Calculations on CuNaNi<sub>3</sub>O<sub>8</sub> (No. 194) with r2SCAN+U yield a maximum local magnetic moment of 1.01 μ_B, a magnetisation μ<sub>0M</sub> of 0.00 T and a FM stabilisation energy against the most favourable competing order of -34 meV per magnetic atom.

Calculations on GaO<sub>3</sub>Sc (No. 148) (600 K) with r2SCAN meta-GGA yield an intragranular κ<sub>lat</sub> along the a axis (grain size 100 nm) of 4.3 W/m-K, an intragrain lattice thermal conductivity along b for a grain size of 100 nm of 4.3 W/m-K and a c-axis lattice thermal conductivity of a single 100 nm grain of 3.9 W/m-K.

Calculations on F<sub>8</sub>HgLiMg<sub>2</sub> (No. 65) with HSE06 hybrid DFT yield a calculated E<sub>g</sub> of 1.70 eV.

Calculations on a B-for-Sb substitution in antimonselite (Sb<sub>2</sub>Se<sub>3</sub>) (4c site (0.03, 0.25, 0.17), most favorable growth conditions for this defect) with r2SCAN+rVV10 with HSE06 band edges (remark: further charges may be stable) yield a formation energy E<sub>f</sub> of the defect with charge 0 for a Fermi level at the top of the valence band of 0.90 eV, a formation energy E<sub>f</sub> of the defect with charge -1 for a Fermi level at the top of the valence band of 2.48 eV and a formation energy E<sub>f</sub> of the defect with charge -2 for a Fermi level at the top of the valence band of 3.27 eV.